First-principles data

Formula	Symmetry	Case	Method	Remark	Result	measured
Re2OCl8	C2/m	-	HSE06	-	calculated least direct gap 1.21 eV	-
MgCu2GeTe4	I-42m	at 8 GPa	HSE06	-	volume 25.3 Å³/atom	-
SrMoO4 (strontium molybdenum oxide)	P2_1/c	-	r2SCAN	-	static dielectric constant 9.1	SrMoO4 (I41/a): static permittivity 9.49 (ceramic, microwave frequency)
ErMg(110)/cubic La2O3(110) interface	-	-	r2SCAN+rVV10	this method failed a lab check: work of separation	work of separation 1.23 J/m²	-
BiNi9TeS8	P4/mmm	-	r2SCAN	-	net spin moment (with spin-orbit coupling) 0.00 μB per formula unit	-
Fe-Pt compound Fe4Pt	I4/mmm	(215) facet	r2SCAN	-	work function 4.27 eV	-
Nb2SiTe4	P2_1/c	point defect I_Te, site 4e at 0.12 0.73 0.88	r2SCAN+rVV10 with HSE06 band edges	-	unpaired electrons (charge +1) 0.00; unpaired electrons (charge 0) 1	-
Y12Fe6In	Im-3	-	r2SCAN	-	plasma frequency 1.65 eV; rms Fermi velocity 1.79 ×10⁵ m/s; resistivity times mean free path 34.0 ×10⁻¹⁶ Ω m²; spin polarisation of current -1 %	-
ordered Cs0.8Rb0.2I	Immm	-	r2SCAN+rVV10	-	energy above hull 36 meV/atom; cohesive energy 2.87 eV/atom; density 3.78 g/cm³; formation energy with spin-orbit coupling -1.735 eV/atom	-
Mg2ZnCu2O5 (magnesium zinc copper oxide)	Imm2	-	PBEsol+U	-	volume 11.7 Å³/atom	-
Fe3PbSi2 (iron lead silicide)	P-6m2	-	r2SCAN	-	lowest optical phonon at the zone centre (negative if imaginary) 109.9 cm⁻¹	-
TaRhIr2	P4/mmm	-	PET-OMAD-S (machine-learned potential)	without LO-TO splitting	highest zone-center phonon frequency 207 cm-1	-
Ca(OH)Cl·4H2O	P-1	-	r2SCAN+rVV10	-	quadrupole coupling size (Cl) 2.73 MHz; highest NQR line (Cl) 1.56 MHz	-
Ca2Cu3AuGe4 (calcium copper gold germanide)	P-4m2	-	r2SCAN	-	electrons per atom (filled shells, Ge 4p) 3.4; band centre from the Fermi level (filled shells, Ge 4p) -3.13 eV	-
C5H5ON3	P-1	-	r2SCAN+rVV10	-	mean Bader charge (C) 0.76 e; mean Bader charge (H) 0.27 e; mean Bader charge (O) -1.25 e; mean Bader charge (N) -1.30 e	-
Ti-Rh-Cu compound Ti4RhCu	P4/mmm	-	r2SCAN	-	volume 15.3 Å³/atom	-
Cu2MnSiSe4	Pmn2_1	Cu_Mn–Mn_Cu double antisite, charge: 0	r2SCAN	-	energy to exchange two nearby atoms 0.23 eV	-
junction between LaInO3 and LaScO3, coherently strained to (001)-oriented LaScO3	-	-	a dielectric-dependent hybrid + SOC	-	hole barrier from the first layer into the second 0.193 eV; calculated first layer's gap 4.882 eV; calculated second layer's gap 6.168 eV	-
Li2Ba2(O2)3	P-1	-	r2SCAN	-	formation energy -1.80 eV/atom	-
Mg-Ni-Pt compound Mg8Ni2Pt	C2/m	-	r2SCAN	-	colour CIELAB (L*) 86; colour CIELAB (a*) -3; colour CIELAB (b*) -1; colour CIELAB (C*) 3	-
Ta2Mo4CrWN4	I4mm	-	SevenNet-l3i5 (machine-learned potential)	-	formation energy -0.53 eV/atom	-
KAg3Mn(CN)6	P312	-	r2SCAN	-	electron density of states mass 0.76 m_e; effective density of conduction states at 300 K 1.6e+19 per cm³; distance to the next conduction band of its spin 0.00 eV; hole mass 12 m_e; hole density of states mass 8.9 m_e; effective density of valence states at 300 K 6.7e+20 per cm³	-
Sc-Ni-Ga compound Sc3Ni2Ga	P4/mmm	-	BEEF-vdW	-	volume 17.0 Å³/atom	-
Rb2BiCo3F12 (rubidium bismuth cobalt fluoride)	C2/m	-	r2SCAN+U shifted to the HSE06 gap	-	refractive index at 589 nm (at 19° from a) 1.56; refractive index at 589 nm (along b) 1.76; refractive index at 589 nm (at 53° from c) 1.79	-
Y-Fe-Al compound Y2Fe2Al	Immm	-	r2SCAN	-	resistivity times mean free path along worst axis 30.2 ×10⁻¹⁶ Ω m²	-
Cs2CaAg2(SCN)6·2H2O	P2_1/c	-	r2SCAN+rVV10	-	field gradient Vzz (Ca) 1.94 ×10²¹ V/m²; field gradient's asymmetry (Ca) 0.22; quadrupole coupling size (Ca) 1.91 MHz; highest NQR line (Ca) 0.408 MHz; field gradient Vzz (O) -13.5 ×10²¹ V/m²; field gradient's asymmetry (O) 0.80	-
La3NiPt2ZnSn2	Amm2	Mössbauer hyperfine parameters of 119Sn	r2SCAN	-	isomer shift against CaSnO3 or SnO2 (Sn) 1.85 mm/s; quadrupole splitting (Sn) -1.00 mm/s; field gradient Vzz (Sn) 10.8 ×10²¹ V/m²; field gradient's asymmetry (Sn) 0.89	-
ScRuAs	P-62m	-	r2SCAN	-	permittivity at 633 nm (ε1) 9.0; permittivity at 633 nm (ε2) 19	-
Ra2SrRhO6 (radium strontium rhodium oxide)	Fm-3m	-	r2SCAN	-	electron density of states mass 1.1 m_e; effective density of conduction states at 300 K 2.8e+19 per cm³; distance to the next conduction band of its spin 0.39 eV; hole mass 3.8 m_e; hole density of states mass 5.7 m_e; effective density of valence states at 300 K 3.4e+20 per cm³	-
SnPbSeTe	P4/nmm	-	rVV10	-	formation energy -0.43 eV/atom	-
Ta-Ni-Sn compound TaNi9Sn2	P4/mmm	-	r2SCAN	-	states at the Fermi level 0.32 per eV per atom	-
Y-Pt-Al compound Y2PtAl	Amm2	-	PBEsol	-	lowest optical phonon at the zone centre (negative if imaginary) 88.07 cm⁻¹	-